Calculated properties

## BaCoTeO6 [C2]
r²SCAN+U results
Cv(50 K): 30.6 J/(mol K)
Cv(100 K): 68.4 J/(mol K)
Cv(200 K): 128.7 J/(mol K)
Cv(298 K): 165.6 J/(mol K)
Cv(600 K): 206.1 J/(mol K)
Cv(1000 K): 217.8 J/(mol K)

## Ba(O2)2 (barium superoxide) [P2_1/c]
DFT-r2SCAN results
Cv(50 K): 37.5 J/(mol K)
Cv(100 K): 73.5 J/(mol K)
Cv(200 K): 97.0 J/(mol K)
Cv(298 K): 104.5 J/(mol K)
Cv(600 K): 115.5 J/(mol K)
Cv(1000 K): 120.5 J/(mol K)

## Ba6TeS5 [C2/m]
r²SCAN+rVV10 results
Cv(50 K): 132 J/(mol K)
Cv(100 K): 229 J/(mol K)
Cv(200 K): 278 J/(mol K)
Cv(298 K): 289 J/(mol K)
Cv(600 K): 296 J/(mol K)
Cv(1000 K): 299 J/(mol K)

## defect chalcopyrite cadmium gallium telluride (CdGa2Te4) [I-4]
r²SCAN+rVV10 results
Cv(50 K): 81.2 J/(mol K)
Cv(100 K): 133.0 J/(mol K)
Cv(200 K): 161.7 J/(mol K)
Cv(298 K): 168.7 J/(mol K)
Cv(600 K): 172.9 J/(mol K)
Cv(1000 K): 174.3 J/(mol K)

## Tb2CuGe4O12 [P-1]
DFT-r2SCAN results
Cv(50 K): 63 J/(mol K)
Cv(100 K): 158 J/(mol K)
Cv(200 K): 281 J/(mol K)
Cv(298 K): 350 J/(mol K)
Cv(600 K): 431 J/(mol K)
Cv(1000 K): 458 J/(mol K)

## VF3·3H2O [R3m]
r²SCAN+U+rVV10 results
Cv(50 K): 31 J/(mol K)
Cv(100 K): 73 J/(mol K)
Cv(200 K): 135 J/(mol K)
Cv(298 K): 174 J/(mol K)
Cv(600 K): 233 J/(mol K)
Cv(1000 K): 265 J/(mol K)

## PbTaF7 [P2_1/m]
DFT-r2SCAN results
Cv(50 K): 56.7 J/(mol K)
Cv(100 K): 100.8 J/(mol K)
Cv(200 K): 160.2 J/(mol K)
Cv(298 K): 188.1 J/(mol K)
Cv(600 K): 214.2 J/(mol K)
Cv(1000 K): 220.5 J/(mol K)

## Cu2ZnO4 [R3m]
DFT-r2SCAN results
Cv(50 K): 15.4 J/(mol K)
Cv(100 K): 51.1 J/(mol K)
Cv(200 K): 109.2 J/(mol K)
Cv(298 K): 137.9 J/(mol K)
Cv(600 K): 163.8 J/(mol K)
Cv(1000 K): 170.8 J/(mol K)

## LaRh3B2 [P6/mmm]
DFT-r2SCAN results
Cv(50 K): 37.2 J/(mol K)
Cv(100 K): 76.8 J/(mol K)
Cv(200 K): 115.2 J/(mol K)
Cv(298 K): 130.8 J/(mol K)
Cv(600 K): 144.6 J/(mol K)
Cv(1000 K): 147.6 J/(mol K)

## wurtzite zinc telluride (ZnTe)
r²SCAN+rVV10 results
Cv(50 K): 20.6 J/(mol K)
Cv(100 K): 37.0 J/(mol K)
Cv(200 K): 46.0 J/(mol K)
Cv(298 K): 48.0 J/(mol K)
Cv(600 K): 49.4 J/(mol K)
Cv(1000 K): 49.8 J/(mol K)
experimental value: ZnTe (F-43m): heat capacity 11.9 cal/(mol K)

## CoCr2Se4 [C2/m]
DFT-r2SCAN results
Cv(50 K): 45.5 J/(mol K)
Cv(100 K): 108.5 J/(mol K)
Cv(200 K): 152.6 J/(mol K)
Cv(298 K): 163.8 J/(mol K)
Cv(600 K): 172.2 J/(mol K)
Cv(1000 K): 173.6 J/(mol K)

## jeppeite (potassium hexatitanate) (K2Ti6O13) [C2/m]
DFT-r2SCAN results
Cv(50 K): 48 J/(mol K)
Cv(100 K): 153 J/(mol K)
Cv(200 K): 311 J/(mol K)
Cv(298 K): 395 J/(mol K)
Cv(600 K): 483 J/(mol K)
Cv(1000 K): 508 J/(mol K)
experimental value: heat capacity 416 J/(mol K) (300 K)

## Zn2GeSiN4 [P2_1]
DFT-r2SCAN results
Cv(50 K): 14.4 J/(mol K)
Cv(100 K): 48.0 J/(mol K)
Cv(200 K): 98.4 J/(mol K)
Cv(298 K): 133.6 J/(mol K)
Cv(600 K): 176.8 J/(mol K)
Cv(1000 K): 190.4 J/(mol K)

## Cu2O3 [Cmmm]
DFT-r2SCAN results
Cv(50 K): 11.5 J/(mol K)
Cv(100 K): 36.0 J/(mol K)
Cv(200 K): 74.0 J/(mol K)
Cv(298 K): 95.0 J/(mol K)
Cv(600 K): 115.5 J/(mol K)
Cv(1000 K): 121.5 J/(mol K)

## kieserite-type MgSeO4·H2O
DFT-r2SCAN results
Cv(50 K): 19.8 J/(mol K)
Cv(100 K): 54.9 J/(mol K)
Cv(200 K): 105.3 J/(mol K)
Cv(298 K): 135.9 J/(mol K)
Cv(600 K): 179.1 J/(mol K)
Cv(1000 K): 198.9 J/(mol K)

## RhOF [Pmmn]
r²SCAN+rVV10 results
Cv(50 K): 6.3 J/(mol K)
Cv(100 K): 19.5 J/(mol K)
Cv(200 K): 42.6 J/(mol K)
Cv(298 K): 55.8 J/(mol K)
Cv(600 K): 69.0 J/(mol K)
Cv(1000 K): 72.6 J/(mol K)

## LaAgMo2O8 (silver lanthanum double molybdate) [I-4]
DFT-r2SCAN results
Cv(50 K): 60 J/(mol K)
Cv(100 K): 125 J/(mol K)
Cv(200 K): 194 J/(mol K)
Cv(298 K): 230 J/(mol K)
Cv(600 K): 275 J/(mol K)
Cv(1000 K): 290 J/(mol K)

## O3-NaScO2
DFT-r2SCAN results
Cv(50 K): 5.6 J/(mol K)
Cv(100 K): 27.6 J/(mol K)
Cv(200 K): 63.2 J/(mol K)
Cv(298 K): 79.6 J/(mol K)
Cv(600 K): 94.0 J/(mol K)
Cv(1000 K): 97.6 J/(mol K)

## Mn2FeCr3O8 [R-3m]
r²SCAN+U results
Cv(50 K): 22 J/(mol K)
Cv(100 K): 83 J/(mol K)
Cv(200 K): 196 J/(mol K)
Cv(298 K): 260 J/(mol K)
Cv(600 K): 322 J/(mol K)
Cv(1000 K): 339 J/(mol K)

## TiMnRhSi [F-43m]
DFT-r2SCAN results
Cv(50 K): 8.0 J/(mol K)
Cv(100 K): 38.0 J/(mol K)
Cv(200 K): 74.8 J/(mol K)
Cv(298 K): 87.2 J/(mol K)
Cv(600 K): 96.4 J/(mol K)
Cv(1000 K): 98.4 J/(mol K)

## CuMgAs2O7 [P2_1/c]
DFT-r2SCAN results
Cv(50 K): 31 J/(mol K)
Cv(100 K): 85 J/(mol K)
Cv(200 K): 158 J/(mol K)
Cv(298 K): 198 J/(mol K)
Cv(600 K): 248 J/(mol K)
Cv(1000 K): 264 J/(mol K)

## Cu6CrO8 [Pm-3]
r²SCAN+U results
Cv(50 K): 34 J/(mol K)
Cv(100 K): 112 J/(mol K)
Cv(200 K): 230 J/(mol K)
Cv(298 K): 290 J/(mol K)
Cv(600 K): 350 J/(mol K)
Cv(1000 K): 364 J/(mol K)

## RuP [Pnma]
DFT-r2SCAN results
Cv(50 K): 8.6 J/(mol K)
Cv(100 K): 21.8 J/(mol K)
Cv(200 K): 37.6 J/(mol K)
Cv(298 K): 43.4 J/(mol K)
Cv(600 K): 48.2 J/(mol K)
Cv(1000 K): 49.2 J/(mol K)

## half-Heusler TiRhSb
DFT-r2SCAN results
Cv(50 K): 15.9 J/(mol K)
Cv(100 K): 42.9 J/(mol K)
Cv(200 K): 63.9 J/(mol K)
Cv(298 K): 69.6 J/(mol K)
Cv(600 K): 73.5 J/(mol K)
Cv(1000 K): 74.4 J/(mol K)